DFT results

We ran r²SCAN+rVV10 on Cr3MoSe8 (Pm) (at 600 K) and found that its upper cut-off frequency enclosing 50% of the integrated spectral thermal conductivity κ(ω) for 100 nm grains is 71 cm⁻¹ and its upper cut-off frequency enclosing 90% of the integrated spectral thermal conductivity κ(ω) for 100 nm grains is 118 cm⁻¹. When the (100) surface of Y12Co5Bi (Immm) is calculated with r2SCAN, the WF is 2.97 eV. We ran r²SCAN+rVV10 on an orthorhombic ScAlO3(100)/rhombohedral SbI3(10-11) junction and found that its interface separation energy is 0.577 J m⁻², its minimum atom–atom distance between film and substrate is 2.10 Å and its interface dipole Δ is -0.562 eV. We ran LDA on a (11-20) slab of HfTeH2 (R3m) (5.3 Å thick) (remark: doubtful: it includes the strain energy of another functional's geometry) and found that its γ_surf is 0.97 J m⁻². We ran r²SCAN+U+rVV10 on RbAgNiCl6 (P312) and found that its E_hull is 100 meV per atom and its crystallographic density Dx is 3.06 g cm⁻³. When an excess electron self-trapped as a small polaron in tetragonal Ba2MgSi2O7 is calculated with r2SCAN (remark: no self-trapped carrier was found), the polaron binding energy is 0.00 eV. When a freestanding sheet of MgPb2I6 (C2/m) (1-layer slab) is calculated with MACE-MPA-0+D3(BJ) (machine-learned potential), the cleavage energy is 0.18 J m⁻². When a (114) slab of FeCo5Ga2 (I4/mmm) is calculated with r2SCAN, the γ_surf is 2.00 J m⁻². When Rb2Sn(SeO4)2 (R-3m) is calculated with r2SCAN, the average volume per atom is 16.1 Å^3/atom. We ran r²SCAN+U on LiCdWF8 (I-4) and found that its μ_0M_s is 0.089 T. We ran r²SCAN+rVV10 on C6H16N4O6 (P21/c) and found that its E_hull is 377 meV per atom, its crystal binding energy relative to isolated atoms is 4.08 eV/atom and its crystallographic density Dx is 1.61 g cm⁻³. We ran r2SCAN on Cr2Sn (Fmmm) and found that its enthalpy of formation is 0.15 eV/atom. We ran r2SCAN on TlLu2CuS4 (Cmcm) and found that its average Tl Bader charge is 0.65 e, its average Lu Bader charge is 1.98 e, its average Cu Bader charge is 0.46 e and its average S Bader charge is -1.27 e. We ran r2SCAN on Ca6NbO8 (Fm-3m) and found that its electric field gradient Vzz at Ca is 2.65 ×10²¹ V/m², its (Vxx − Vyy)/Vzz at the Ca site is 0.55, its magnitude of the Ca quadrupole coupling constant is 2.62 MHz, its highest Ca NQR frequency is 0.543 MHz, its electric field gradient Vzz at Nb is 5.43 ×10²¹ V/m² and its (Vxx − Vyy)/Vzz at the Nb site is 0.00. We ran r²SCAN+rVV10 on a (10-1) slab of BiScSe3 (P21/m) and found that its γ_surf is 0.38 J m⁻². We ran r²SCAN+rVV10 shifted to the HSE06 gap on PtAl2Br4Cl4 (C2/m) and found that its principal index of refraction at λ = 589 nm with vibration direction 34° from c is 1.72, its index of refraction along b at a wavelength of 589 nm is 1.89 and its refractive index n at 38° from [100] (λ = 589 nm) is 1.98. When Li(H2Se)(SeH) (C2/m) is calculated with r²SCAN+rVV10, the electron DOS effective mass is 0.45 m₀, the NC (300 K) is 7.6e+18 cm^-3, the energy difference between the first and second conduction bands is 0.31 eV, the effective mass of a hole (m*h) is 1.3 m₀, the DOS effective mass m*_DOS (holes) is 5.9 m₀ and the valence band effective density of states Nv at 300 K is 3.6e+20 cm^-3. When Al6TeO12 (R-3) is calculated with HSE06, the theoretical band-gap energy is 5.09 eV. We ran r2SCAN on Ba2AgZn6Ga (C2/m) and found that its real dielectric function ε1(633 nm) is -6.8 and its imaginary part of the dielectric constant at a wavelength of 633 nm is 17. We ran r²SCAN shifted to the HSE06 gap on Li2SrPaF8 (I-4) and found that its long-wavelength refractive index is 1.48, its electronic dielectric constant is 2.18, its optical constant n at 589 nm is 1.49, its birefringence Δn at long wavelengths is 0.020, its refractive-index anisotropy at 589 nm is 0.021 and its Abbe number (νd) is 89. When Fd-3m LuIr2(100) on I4/mmm Sr2TiO4(001) is calculated with r²SCAN+rVV10 (remark: this method failed a lab check: work of separation), the interface separation energy is 1.87 J m⁻². When B19 VPt is calculated with PBEsol+DMFT, the max. long-lived d moment (PM state) is 0.485 μ_B, the largest instantaneous d-electron local moment is 1.971 μ_B and the quasiparticle mass enhancement factor m*/mb is 1.487. We ran PBEsol on Y2ZrInN (P4/mmm) and found that its lowest zone-center optical phonon frequency (negative if imaginary) is 107.7 cm⁻¹, its ρph(300 K) in the ab plane is 38.63 μΩ·cm, its phonon-induced electrical resistivity in the c direction at 300 K is 47.29 μΩ·cm, its λ is 0.450 and its electronic mean free path at T = 300 K is 4.346 nm. We ran r2SCAN on Sr2Cu2MgO2Se2 (I4/mmm) (pressurized to 16 GPa) and found that its electron band mass is 0.40 m₀.